First-principles data

formula & symmetry & functional & result \\
\hline
lithium copper vanadium oxide Li$_2$CuVO$_4$ & Pc & r²SCAN+U & conventional cell volume 173.0 Å³; number of formula units Z 2; volume per atom 10.81 Å³ \\
Pt2CuB & Cmcm & DFT-r2SCAN & conventional cell volume 199.4 Å³; number of formula units Z 4; volume per atom 12.46 Å³ \\
InGaPb$_2$ intermetallic & P4/nmm & DFT-r2SCAN & conventional cell volume 219.0 Å³; number of atoms in the cell 8 \\
Hg$_7$S$_2$Se$_3$Te$_2$ & R3m & DFT-HSE06 & conventional cell volume (hexagonal axes, Z = 3) 1263 Å³ \\
Cu2NiO2 & C2/c & DFT-r2SCAN & conventional cell volume (20 atoms) 247.8 Å³; volume per atom 12.39 Å³ \\
lithium niobium oxide Li$_3$NbO$_8$ & I$\bar{4}$2m & DFT-PBEsol & conventional cell volume (Z = 2) 252.4 Å³; volume per atom 10.52 Å³ \\
Ga3B2As5 & I-4m2 & r²SCAN+rVV10 & conventional cell volume 373.6 Å³; number of formula units Z 2 \\
Pt2Nb7N6 & R3m & DFT-r2SCAN & conventional cell volume (hexagonal axes) 538.6 Å³; number of atoms in the cell 45 \\
Ba$_2$SrCaTi$_4$O$_{12}$ & I4/mmm & MACE-MPA-0 (machine-learned potential) & conventional cell volume 502.1 Å³; number of formula units Z 2 \\
chalcopyrite CdSiAs$_2$ & - & MACE-MPA-0 (machine-learned potential) & conventional cell volume 396.8 Å³; number of atoms in the cell 16 \\
La3Rh2Zn2Si4 & Immm & DFT-r2SCAN & conventional cell volume 446.2 Å³; number of formula units Z 2 \\
sodium lanthanum zirconium oxide NaLaZr$_2$O$_6$ & R3 & DFT-PBEsol & conventional cell volume (hexagonal axes) 403.4 Å³; number of formula units Z 3 \\
C$_{14}$H$_{10}$Al$_2$Cl$_4$O$_4$ & P$\bar{1}$ & rVV10 & conventional cell volume 440.8 Å³; number of atoms in the cell 34; volume per atom 12.96 Å³ \\
silver indium aluminum selenide Ag$_2$InAlSe$_4$ & I$\bar{4}$ & r²SCAN+rVV10 & conventional cell volume (16 atoms) 414.7 Å³ \\
palladium aluminum gallium oxide Pd$_3$AlGa$_2$O$_6$ & C2/m & DFT-HSE06 & conventional cell volume 262.4 Å³; number of atoms in the cell 24 \\
YZn$_3$Ni$_2$ intermetallic & Cmmm & r²SCAN+rVV10 & conventional cell volume 178.7 Å³; number of formula units Z 2 \\
BaAgAu$_2$Ga intermetallic & I$\bar{4}$m2 & DFT-PBEsol & conventional cell volume 230.6 Å³; number of atoms in the cell 10; volume per atom 23.06 Å³ \\
CuAlTe2 & I-42d & r²SCAN+rVV10 & conventional cell volume (16 atoms) 433.1 Å³ \\
C10H9NO5S & P-1 & r²SCAN+rVV10 & conventional cell volume 518.4 Å³; number of atoms in the cell 52 \\
lead yttrium fluoride PbYF$_7$ & P2$_1$ & DFT-r2SCAN & conventional cell volume (Z = 2) 279.5 Å³ \\
thallium sulfide Tl$_2$S & R3 & optB86b-vdW & conventional cell volume (hexagonal axes) 2389 Å³; number of atoms in the cell 81 \\
HfMoNi$_6$ intermetallic & P$\bar{6}$m2 & AM05 & conventional cell volume (8 atoms) 94.79 Å³ \\
Zr$_4$Te$_5$S$_3$ & Cm & r²SCAN+D3(BJ) & conventional cell volume 683.9 Å³; number of atoms in the cell 24; volume per atom 28.50 Å³ \\
CuS$_4$O$_{13}$ & C2/c & r²SCAN+U+rVV10 & conventional cell volume 888.5 Å³; number of formula units Z 4; volume per atom 12.34 Å³ \\